Calculated properties

## Li₅MnBr₈ (space group Cmmm)
r²SCAN+U results
conduction-band effective mass: 4.50 m0

## Co₃OF₅ (space group Pmn2₁)
r²SCAN+U results
atomic volume: 11.2 Å3/atom

## TlAgRe₂O₈ (space group C2/m)
r²SCAN+rVV10 results
m_e* (DOS): 10 m0
electron effective density of states (Nc) at 300 K: 8.1e+20 per cm³
CB1–CB2 separation: 0.17 eV
m_h*: 16 m0
density of states effective mass of holes: 23 m0
N_v at 300 K: 2.7e+21 per cm³

## Li₂Zn₂AsP (space group Cm)
PBEsol results
lowest optical phonon frequency at Γ (imaginary shown as negative): 84.83 1/cm